| Formula | Space group | Functional | Remark | Result |
|---|---|---|---|---|
| Mg₂Cd₃Sn₃O₈ | C2, monoclinic | r²SCAN | - | unit cell volume 475.0 Å³; number of atoms in the cell 32; volume per atom 14.84 Å³ |
| Fe₅Co₄Al | P4/mmm, tetragonal | r²SCAN | - | cell volume V (Z = 2) 231.2 Å³ |
| BaLi₂Pd | Cmcm, orthorhombic | GGA-PBEsol | - | volume of the conventional unit cell (16 atoms) 389.4 Å³; volume per atom 24.34 Å³ |
| Fe₃Co₃Pt | I4mm, tetragonal | EAM (force field) | doubtful: it relaxed to a cell whose proportions differ from the given one's by over 8% | unit cell volume 160.4 Å³; number of atoms in the cell 14 |
| Nb₂Pd₉Au | P4/mmm, tetragonal | r²SCAN | - | cell volume (Z = 1) 184.8 Å³; volume per atom 15.40 Å³ |
| Ga2AlBN4 | P-6m2 | SevenNet-0 (machine-learned potential) | doubtful: it relaxed to a cell whose proportions differ from the given one's by over 8% | volume of the unit cell 78.25 Å³; number of atoms in the cell 8 |
| Au4Ga | I-42m | BEEF-vdW | - | conventional cell volume (10 atoms) 201.5 Å³ |
| InAl₂N₃ | P3m1, trigonal | BLYP | - | cell volume 77.27 Å³; number of formula units Z 1 |
| In₃GaNAs₃ | Cm, monoclinic | HSE | - | cell volume V (16 atoms) 373.8 Å³; volume per atom 23.36 Å³ |
| Ge₅SSeTe₃ | Cm, monoclinic | LDA | - | volume of the conventional unit cell 473.7 Å³; number of formula units Z 2 |
| ZrNb₃C₄ | Cmmm, orthorhombic | r²SCAN | - | unit cell volume (16 atoms) 186.4 Å³; volume per atom 11.65 Å³ |
| HfV₂C₂ | Immm, orthorhombic | HSE | - | cell volume V (Z = 2) 118.6 Å³; volume per atom 11.86 Å³ |
| SiSn | C2/c, monoclinic | GFN1-xTB (tight binding) | - | unit-cell volume 427.6 Å³; number of formula units Z 8 |
| Cd₂SSe | Pmmn, orthorhombic | HSE | - | unit cell volume 173.2 Å³; number of atoms in the cell 8 |
| S | C2/m | rev-vdW-DF2 | - | unit cell volume 84.85 Å³; number of atoms in the cell 4 |
| Ba2CuTeO6 | C2/m | r2SCAN+rVV10 | - | volume of the unit cell 560.0 Å³; number of formula units Z 4; volume per atom 14.00 Å³ |